Formula & Space group & Case & Theory & Remark & Result \\
\hline
LiAlO2 & P41212 & (100) surface & DFT-r2SCAN & - & valence band maximum below the vacuum level 5.71 eV \\
P21/m PbTi3O7(001) on P4/nmm SrTiN2(001) & - & - & r²SCAN+rVV10 with HSE06 band edges & - & barrier height for holes going from the film to the substrate -1.41 eV; barrier height for electrons going from the substrate to the film -0.0440 eV \\
BaNi$_2$Sn$_2$ & P4/nmm, No. 129 & - & DFT-r2SCAN & - & Ba-site V$_{zz}$ 1.13 ×10²¹ V/m²; EFG asymmetry parameter η at the Ba site 0.00; absolute value of the nuclear quadrupole coupling constant of barium 6.42 MHz; Ba NQR frequency ν$_{NQR}$ (highest line) 3.21 MHz \\
tetragonal Rh$_{2}$HfMg & P4/mmm & - & DFT-r2SCAN & - & wavelength of the dip in R(λ) 400 nm; reflectance at the local minimum of the reflection spectrum 36 % \\
ScMg3Zn8 & R3m & - & DFT-r2SCAN & - & CIE 1976 lightness 87; a* (CIELAB colour) 0.00; yellowness (b*) -2; chroma (C*$_{ab}$) 2 \\
Al$_5$C$_3$N & P6$_3$/mmc, No. 194 & - & diffusion Monte Carlo on cohesion (with LDA's fixed nodes) & - & cohesive energy E$_{coh}$ from diffusion quantum Monte Carlo 5.53 eV atom⁻¹ \\
Sc$_2$MgTiO & P4/mmm, No. 123 & - & DFT-r2SCAN & - & resistivity–mean free path product along the worst axis 37.6 ×10⁻¹⁶ Ω m² \\
AuAg$_4$ & Immm, No. 71 & - & SCAN+rVV10 & - & electronic DOS in a window of about ±0.2 eV centered on the Fermi energy 0.232 states/eV per atom \\
CoNi$_2$Zn$_4$ & I4/mmm, No. 139 & - & DFT-r2SCAN & The state that began with all its spins parallel has lost its moments, and lies 22 meV per spin above this order in r2SCAN, which is far less than parallel spins do in the model. So its spins don't follow the model, and none of these values can be relied on & average cobalt spin moment with its induced spin polarisation included 0.57 Bohr magnetons \\
Hg$_6$S$_5$Se & P31m, No. 157 & - & DFT-r2SCAN & doubtful: two programs disagree under PBEsol & mean nearest-neighbour (NN) spacing 2.575 angstrom; cell parameter a 7.314 angstrom \\
RbAg$_2$CrCl$_8$ & P$\bar{1}$, No. 2 & - & r²SCAN+U+rVV10 shifted to the HSE06 gap & - & calculated absorption edge offset above E$_g$ 0.02 eV; optical absorption edge at 10 μm⁻¹ (direct transitions only) 1.43 eV; ideal solar cell efficiency for a 0.5 μm thick absorber with direct absorption only 32.5 % \\
Li$_8$HgAl$_2$ & R$\bar{3}$m, No. 166 & - & DFT-r2SCAN & - & density of states at the Fermi level 0.37 per eV per atom \\
Zn7Ga2 & P-31m & - & DFT-r2SCAN & - & bare intraband plasma frequency ħω_p 9.74 eV; smallest principal Drude plasma energy ħω_p 8.53 eV; lowest-energy plasmon 12.79 eV; −ε$_1$/ε$_2$ at 633 nm 2.9; solar absorptivity of the opaque material 11 %; luminous transmittance of a 10 nm thick film 17 % \\
AgAlSe$_2$ & R$\bar{3}$m, No. 166 & (01$\bar{1}$8) face, Se-terminated, with AgAl beneath & DFT-r2SCAN & - & surface energy σ 0.32 J/m² \\
MgNiCoO$_4$ & Imma, No. 74 & - & r²SCAN+U & - & magnetic polarization J 0.17 T; spin polarization at E$_F$ 100 % \\
SrLa$_2$Ag$_3$ & P4/mmm, No. 123 & - & DFT-r2SCAN & - & ρ$_a$(300 K) 32 μΩ·cm; resistivity ρ$_c$ at T = 300 K 58 μΩ·cm \\